AmMnOTe2 [#12]; r²SCAN; net magnetization: 2.02 μB/atom
PaK8O6 [#148]; r2SCAN+rVV10; net magnetization: 0.00 μB/atom
Pb4FeSb6S14 [P21/c]; AM05; net magnetization: 0.00 μB/atom
CdMoF6 [R-3], -0.8% biaxial strain in the (0001) plane; WC; net magnetization: 0.25 μB/atom
Cu23O12 [#164]; HSE; net magnetization: 0.03 μB/atom
HfHo2O2N2 [#55]; r²SCAN (remark: 4f moments left out); net magnetization: 0.00 μB/atom
CoCu [Pm-3m]; HISS; net magnetization: 1.20 μB/atom
SnFeW2 [#47]; r²SCAN (remark: the magnetic order is undecided); net magnetization: 0.68 μB/atom
GaHoBa2Se5 [#36]; HSE (remark: 4f moments left out); net magnetization: 0.00 μB/atom
GdAcO3 [Pnma]; r²SCAN; net magnetization: 0.00 μB/atom
Y6Al2Sb [Immm]; r²SCAN; net magnetization: 0.00 μB/atom
CrCaF4 [#140]; r2SCAN+U; net magnetization: 0.67 μB/atom
ε′-iron monohydride, (11-20) slab, film thickness 3.9 Å; GGA-PBEsol; net magnetization: 1.13 μB/atom
MnYAsTe [#59]; r2SCAN+rVV10; net magnetization: 0.00 μB/atom
NiLa2O5 [#11]; r2SCAN+U; net magnetization: 0.00 μB/atom
Li2CoIn8 [P4/mmm]; r²SCAN; net magnetization: 0.00 μB/atom